compound & symmetry & functional & remark & result \\
\hline
Gd$_{2}$HfO$_{5}$ & #63 & Boltzmann equation in the hybrid HSE06 & without scattering by spins & anisotropy factor κ$_{lat}$(max)/κ$_{lat}$(min) at room temperature from the BTE with the HSE06 hybrid functional 1.66; lattice thermal conductivity along the least conductive direction at room temperature (BTE, HSE06) 7.14 W/m-K; average κ$_{L}$ at room temperature (HSE06, BTE) 9.73 W/m-K; isotropically averaged κ$_{ph}$ for 20 nm grains at room temperature at the HSE06 level 3.6 W/m-K \\
Mg$_{2}$FeNb$_{2}$O$_{8}$ & #15 & Boltzmann equation in the hybrid HSE06 & without scattering by spins & anisotropy factor κ$_{lat}$(max)/κ$_{lat}$(min) at room temperature from the BTE with the HSE06 hybrid functional 1.57; lattice thermal conductivity along the least conductive direction at room temperature (BTE, HSE06) 3.34 W/m-K; HSE06 lattice thermal conductivity κ$_{lat}$ at room temperature, averaged over x, y and z 4.18 W/m-K \\
CaTbRuH$_{6}$ & #216 & Boltzmann equation in the hybrid HSE06 & without scattering by electrons; metallic, and in good metals electrons carry most of the heat; the lattice part leaves out scattering by electrons, so may be too high & anisotropy factor κ$_{lat}$(max)/κ$_{lat}$(min) at room temperature from the BTE with the HSE06 hybrid functional 1.00; lattice thermal conductivity along the least conductive direction at room temperature (BTE, HSE06) 5.36 W/m-K; HSE06 lattice thermal conductivity κ$_{lat}$ at room temperature, averaged over x, y and z 5.4 W/m-K \\